Computed values

| formula | space group | method | result |
|---|---|---|---|
| vacancy-ordered double perovskite rubidium hexachlorostannate | - | MACE-MPA-0 (machine-learned potential) | unit cell volume (Z = 4) 1135 Å³; volume per atom 31.53 Å³ |
| BeHg2Zn2Te5 | #160 | DFT-r2SCAN | volume of the unit cell (hexagonal axes) 900.9 Å³; number of formula units Z 3 |
| CdHgBr4 | P-4m2 | PET-OMat-S+D3(BJ) (machine-learned potential) | unit cell volume 198.8 Å³; number of atoms in the cell 6 |
| CaOs2Ge2 | #139 | DFT-r2SCAN | volume of the unit cell 180.6 Å³; number of formula units Z 2 |
| SiGe | Cm | DFT-PBEsol | volume of the unit cell 514.7 Å³; number of formula units Z 12; volume per atom 21.45 Å³ |
| aluminum tantalate | #109 | DFT (LDA) | cell volume (24 atoms) 241.4 Å³ |
| RuSn2 | #140 | HISS | cell volume (12 atoms) 227.7 Å³ |
| C15 PuRh2 | - | DFT-r2SCAN | volume of the conventional unit cell 420.9 Å³; number of formula units Z 8 |
| IrPt4Al5 | #123 | DFT (LDA) | unit cell volume (10 atoms) 139.4 Å³; volume per atom 13.94 Å³ |
| Cs2MnBr5 | #123 | r2SCAN+U+rVV10 | unit cell volume (8 atoms) 296.5 Å³ |
| SrLa4As5 | #71 | r2SCAN+rVV10 | unit cell volume 594.8 Å³; number of formula units Z 2 |
| CsNa2TaSe2S2 | Fmm2 | DFT-r2SCAN | cell volume (Z = 4) 989.6 Å³ |
| Hf3TaN2 | #63 | DFT-r2SCAN | unit cell volume (24 atoms) 355.7 Å³; volume per atom 14.82 Å³ |
| TlAlF6 | R-3 | SevenNet-0 (machine-learned potential) | unit cell volume (hexagonal axes, 24 atoms) 329.2 Å³; volume per atom 13.72 Å³ |
| Ge4SSe2Te | #123 | PET-MAD-S 1.6 (machine-learned potential) | unit-cell volume 183.8 Å³; number of formula units Z 1; volume per atom 22.97 Å³ |
| TlInBi2O8 | #12 | DFT-PBEsol | cell volume 382.0 Å³; number of atoms in the cell 24 |